First-principles data

Crystal	Symmetry	Functional	Result
Li3Hf4Ni4In3Sn	R3m, #160	HSE06	calculated least direct gap 0.70 eV; density 9.84 g/cm³; energy above competing phases 45 meV/atom
K2MgHfTe4	P2/m, #10	HSE06	calculated least direct gap 1.03 eV; calculated band gap with spin-orbit coupling 0.74 eV; calculated least direct gap with spin-orbit coupling 0.74 eV